{"compound": "Ba2Sr2O3", "space_group": "Cmm2", "method": "evGW0@r2SCAN", "calculated band gap [eV]": 0.76}
{"compound": "ZnMnP2O7", "space_group": "P-1", "method": "HSE06 hybrid DFT", "maximum absolute site-projected moment within Mn spheres [μ_B]": 4.23}
{"compound": "NaTlCdS2", "space_group": "C2/m", "method": "r2SCAN+SOC", "calculated band gap [eV]": 1.53}
{"compound": "YScO2S", "space_group": "P4mm", "system": "holes", "method": "r2SCAN with spin–orbit coupling", "thermopower at room temperature for a doping level of 1e+18 cm⁻³ [μV/K]": 648, "thermopower at room temperature for a doping level of 1e+19 cm⁻³ [μV/K]": 452, "thermopower at room temperature for a doping level of 1e+20 cm⁻³ [μV/K]": 272, "thermopower at room temperature for a doping level of 1e+21 cm⁻³ [μV/K]": 128}
{"compound": "NiSc7Br12", "space_group": "R-3", "method": "r2SCAN+rVV10", "effective DOS N_v (T = 300 K) [cm⁻³]": 1.3e+20, "energy offset ΔE to the next same-spin valence band [eV]": 0.38, "E_VBM − E_VBM(opposite spin) [eV]": 0.46}
{"compound": "YTeSe", "space_group": "Immm", "method": "r2SCAN+rVV10", "ΔH_f [eV atom⁻¹]": -1.67}
{"compound": "melt-quenched amorphous Ga–Ge–Se (26 at.% Ga, 20 at.% Ge and 54 at.% Se)", "method": "r2SCAN+rVV10", "remark": "a learned potential made the glass; its conductivities tend to be high", "k_min(300 K) in the Cahill-Pohl model [W/m-K]": 0.40, "glass-limit thermal conductivity from Cahill's formula for T ≫ Θ_D [W/m-K]": 0.41, "P-wave velocity V_P [km/s]": 3.04, "transverse sound velocity [km/s]": 1.69}
{"compound": "zinc monoselenide", "system": "Zn-site Al paired with Zn-site Al", "method": "r2SCAN meta-GGA", "remark": "at or just beyond a band edge in HSE06", "transition level ε(2+/0) measured from the VBM [eV]": 2.06}
{"compound": "Sn4SeS5", "space_group": "Pm", "method": "r2SCAN+rVV10", "ΔH_f [eV atom⁻¹]": -0.50}
{"compound": "RbCdTiCl6", "space_group": "Cc", "method": "r2SCAN+U+rVV10", "energy above the ground-state hull [meV per atom]": 29, "density [g/cm³]": 2.85}
{"compound": "La3MgAlS7", "space_group": "P63", "system": "interstitial H atom", "method": "r2SCAN with HSE06 band edges", "remark": "further charges may be stable", "transition level ε(+/-) measured from the VBM [eV]": 1.93, "transition level ε(+/-) measured down from the CBM [eV]": 1.44}
{"compound": "Cu3Au8In2", "space_group": "Cmmm", "method": "r2SCAN meta-GGA", "ΔH_f [eV atom⁻¹]": -0.07}
{"compound": "(100)-oriented t-zirconium oxide surface", "system": "half a plane of ZrO2 termination above ZrO2, from the bulk band edges", "method": "HSE06 hybrid DFT", "VBM depth below vacuum [eV]": 7.27}
{"compound": "Y2SeS2", "space_group": "Immm", "method": "vdW-DF-cx", "ΔH_f [eV atom⁻¹]": -2.10}
{"compound": "Ge2B2O5", "space_group": "P1", "method": "r2SCAN meta-GGA", "r2SCAN gap without SOC [eV]": 3.62}
{"compound": "C19H13BrO3S", "space_group": "P-1", "system": "Br vacancy, in equilibrium with the phases into which the crystal would decompose", "method": "r2SCAN+rVV10 with HSE06 band edges", "formation energy at the VBM for charge state 0 [eV]": 1.74, "formation energy at the VBM for charge state -1 [eV]": 4.65}
{"compound": "sapphire (aluminium oxide)", "system": "interstitial H atom paired with Al-site C", "method": "HSE06 hybrid DFT", "remark": "C_Al–H_i(+2) may not be converged", "metastable transition level ε(2+/+) measured from the VBM [eV]": 4.56, "metastable transition level ε(2+/+) measured down from the CBM [eV]": 3.54}
{"compound": "PtAu2", "space_group": "I4/mmm", "system": "neutral interstitial Pt, 27-atom cell", "method": "AM05", "remark": "doubtful", "D(E) averaged from about 0.4 eV below to about 0.4 eV above E_F [states/eV per atom]": 0.556}
{"compound": "YCuGa4", "space_group": "Cmcm", "method": "r2SCAN meta-GGA", "compression modulus [GPa]": 86}
{"compound": "YInO3", "space_group": "P63cm", "system": "Mg on Y's site, site 2a at 0 0 0", "method": "DD-RSH-CAM", "remark": "further charges may be stable", "E_ZPL (electron capture, initial charge 0) [eV]": 2.76, "Franck–Condon relaxation energy on electron trapping by the 0 charge state [eV]": 1.39, "⟨ħω⟩ (e⁻ capture, initial q = 0) [meV]": 46, "lower bound to the Huang-Rhys S factor for electron capture at a centre in charge state 0": 30.2, "classical activation energy for non-radiative electron capture by a centre of charge 0 [eV]": 0.34, "peak emission energy E_em for electron capture at charge 0 (if radiative) [eV]": 1.37}
{"compound": "AgCa2GaSe4", "space_group": "I-42m", "method": "HSE06 hybrid DFT", "calculated smallest valence-to-conduction band gap at the same k-point [eV]": 2.597, "directionally averaged hole effective mass (harmonic mean) [m0]": 2.097}
{"compound": "TaW3Cu2", "space_group": "Cmmm", "system": "+3% uniaxial strain along [010]", "method": "PET-MAD-S 1.6 (machine-learned potential)", "cell volume per atom [Å^3/atom]": 15.2}
{"compound": "Sn2Te5", "space_group": "C2/m", "system": "holes", "method": "HSE06 with spin–orbit coupling", "highest power factor normalised by the relaxation time at room temperature with a Seebeck coefficient of magnitude no less than 100 microvolts per K [×10¹⁰ W/(m K² s)]": 3.3, "highest power factor normalised by the relaxation time at 600 K with a Seebeck coefficient of magnitude no less than 100 microvolts per K [×10¹⁰ W/(m K² s)]": 8.3, "highest power factor normalised by the relaxation time at 900 K with a Seebeck coefficient of magnitude no less than 100 microvolts per K [×10¹⁰ W/(m K² s)]": 38}
{"compound": "Zr3O(0001) on cubic La(111)", "method": "r2SCAN+rVV10", "ideal work of separation [J m-2]": 2.70, "minimum interfacial distance [Å]": 3.03, "work function of Zr3O minus that of La [eV]": 0.99}